Computed values

Within PBE+D3(BJ), 3R-niobium diselenide is found to have a cell volume V (hexagonal axes) of 188.6 Å³ and a number of formula units Z of 3.
GeBi2S2Te2 [#166] was studied in vdW-DF2, where its cell volume V (hexagonal axes, Z = 3) equals 665.5 Å³ and its volume per atom equals 31.69 Å³.
Within DFT-PBE, VBe12 [I4/mmm] is found to have a cell volume V (26 atoms) of 215.8 Å³ and a volume per atom of 8.300 Å³.
Within DFT-r2SCAN, La2AsTe [I41/amd] is found to have a cell volume V of 512.0 Å³, a number of atoms in the cell of 16 and a volume per atom of 32.00 Å³.